Calculated properties

Ca2ZnAs2 (calcium zinc arsenide) (I4/mmm, #139) by PBEsol+D3 → volume 26.3 Å³/atom
intermetallic SrHg2In2 (I4/mmm, #139) by r2SCAN with the coupling to phonons → Sommerfeld coefficient γ in r2SCAN 7.07 mJ/(mol K²)
BeAl2Te4 (beryllium aluminum telluride) (I-4, #82) by r2SCAN+rVV10 → density 4.74 g/cm³, energy above competing phases -5 meV/atom, cohesive energy 3.57 eV/atom
InGaS2 (R3m), sheet, 4 layers by PET-OMAD-S+D3(BJ) (machine-learned potential) → cleavage energy 0.45 J/m2